DFT results

With DFT-r2SCAN, we obtain for KBeInF6 (potassium beryllium indium fluoride) (space group P2_1/m, no. 11) an energy above hull (E_hull) of 0.0 meV atom⁻¹, a cohesive energy (E_coh) of 4.51 eV atom⁻¹ and a ρ of 4.19 g/cc.
With r²SCAN+rVV10, we obtain for C16H24Br2O8 (space group P-1, no. 2) a valence-band separation Ev1 − Ev2 of 0.87 eV.
With r²SCAN+rVV10, we obtain for intermetallic Mg2RhAl3 (space group R-3m, no. 166) a DOS within ~0.4 eV of EF of 0.322 states/eV per atom.
Calculations on Pt6ZnSb (space group Fm-3m) with DFT-PBEsol yield a ΔHf of -0.28 eV atom⁻¹.
Calculations on Sr2Fe(PO4)3 (space group C2/c, no. 15) with r²SCAN+U shifted to the HSE06 gap yield a long-wavelength refractive index of 2.04, an optical dielectric constant of 4.16, a refractive index at 589 nm of 2.97, a long-wavelength birefringence of 0.476, a birefringence at 589 nm of 1.877 and a photon energy at which the direct absorption coefficient reaches 1 μm⁻¹ of 2.00 eV.
Calculations on Li2Mo3S4 (space group P1) with DFT-HSE06 yield a theoretical band-gap energy of 2.16 eV.
Calculations on Ag6TaNbS8 (silver tantalum niobium sulfide) (space group P-4m2, no. 115) with r²SCAN+rVV10 yield an energy above hull (E_hull) of 37 meV atom⁻¹, a cohesive energy (E_coh) of 4.18 eV atom⁻¹, a ρ of 4.52 g/cc and a formation energy with SOC of -0.509 eV atom⁻¹.
Calculations on a sulfur vacancy (V_S) in Nb2PS10 (space group P2_12_12, no. 18) (4c site (0.17, 0.11, 0.6), most favorable growth conditions for this defect) with r²SCAN+rVV10 with HSE06 band edges (remark: From another starting structure this defect rearranged the whole cell, so a lower form exists, its energies are upper limits, and its levels may be wrong) yield a formation energy ΔEf with the Fermi level at the center of the bandgap of 0.81 eV.
With r²SCAN with spin–orbit coupling, we obtain for La3FeAl3Ge2 (lanthanum iron aluminum germanide) (space group P-62m, no. 189) a La orbital moment for magnetization along the a axis of -0.001 μB.
Calculations on Ba5Ho8Mn4O21 (space group I4/m) with r²SCAN+U yield a B/G of 2.04, a longitudinal speed of sound of 5.21 km/s, a shear sound velocity of 2.84 km/s, an average sound velocity of 3.16 km/s, a θ_Debye of 388 K and a glass limit of κ_lat of 1.0 W/mK.
Calculations on ScZr2NiIr2Al3 (space group Amm2, no. 38) with DFT-r2SCAN yield a modulus of rigidity of 56.0 GPa, a tensile modulus of 150 GPa, a lateral contraction ratio ν of 0.34, a ρ of 8.29 g/cc, an inverse volume compressibility of 155 GPa and a universal anisotropy of 2.4.
Calculations on cubic Cs2NaSbCl6 with r²SCAN+rVV10 yield an energy above hull (E_hull) of 0.0 meV atom⁻¹, a cohesive energy (E_coh) of 3.20 eV atom⁻¹, a ρ of 3.40 g/cc and a formation energy with SOC of -1.864 eV atom⁻¹.